Simulation summary

- K3OCl (space group R-3c): r2SCAN density 2.09 g/cm³, energy above competing phases 22 meV/atom, cohesive energy 2.91 eV/atom
- LiNbO3-type LiReO3: r2SCAN density 8.02 g/cm³, cohesive energy 5.39 eV/atom, states at Fermi level 0.33 per eV per atom
- MgAl2Si2 (space group #164): r2SCAN density 2.34 g/cm³, energy above competing phases 38 meV/atom, cohesive energy 3.67 eV/atom, states at Fermi level 0.13 per eV per atom
- Li6Co3I14 (space group #2): r2SCAN+rVV10 density 4.90 g/cm³, cohesive energy 2.72 eV/atom
- Li2Ni2F9 (space group P1): r2SCAN+U density 3.78 g/cm³, energy above competing phases 61 meV/atom
- GdAu2 (space group #70): r2SCAN density 14.18 g/cm³, energy above competing phases 30 meV/atom, cohesive energy 4.44 eV/atom, states at Fermi level 0.38 per eV per atom
- TaMn (space group #221): r2SCAN density 13.87 g/cm³, energy above competing phases -50 meV/atom, cohesive energy 5.72 eV/atom, states at Fermi level 0.22 per eV per atom
- Pr2Lu4O9 (space group C2/m): PBE density 8.70 g/cm³, energy above competing phases 50 meV/atom
- TlMo6S8 (space group #148): r2SCAN density 5.82 g/cm³, energy above competing phases 35 meV/atom, cohesive energy 4.72 eV/atom, states at Fermi level 0.61 per eV per atom
- VN (space group #194), ISPIN = 1: r2SCAN density 6.29 g/cm³, cohesive energy 5.95 eV/atom, states at Fermi level 0.54 per eV per atom [lab value: VN (Fm-3m): density 6.1 g/cm³ (given as specific gravity), cohesive energy 293 kcal/mol]
- CsCuSe4 (space group #19): r2SCAN+rVV10 density 4.95 g/cm³, energy above competing phases -1 meV/atom, cohesive energy 3.12 eV/atom
- Na2TcF6 (space group P42/mnm): r2SCAN density 3.41 g/cm³, energy above competing phases -94 meV/atom, cohesive energy 4.32 eV/atom
- NaH (space group #225): PBEsol density 1.451 g/cm³, mean distance to the nearest neighbour 2.395 Å, lattice constant a 4.789 Å, mean distance from the H site to its 6 nearest neighbours 2.395 Å [lab value: density 1.39 g/cm³ (cubic), a = 4.89 Å (rock salt)]
- MnAlSi (space group #107), ISPIN = 1: r2SCAN density 5.13 g/cm³, cohesive energy 4.12 eV/atom
- Ti5Ni3 (space group #140): r2SCAN density 6.02 g/cm³, energy above competing phases 50 meV/atom, cohesive energy 4.93 eV/atom, states at Fermi level 1.27 per eV per atom
- Cs2AgBiF6 (space group #225): r2SCAN density 5.64 g/cm³, cohesive energy 3.66 eV/atom